Simulation summary

compound  symmetry  method  remark  mixing energy relative to Nb3Pd and Hf3Pd in the Cmmm structure [meV/atom]
Hf5NbPd2  I4/mmm  SCAN+rVV10  doubtful: it includes the strain energy of another functional's geometry  -24.15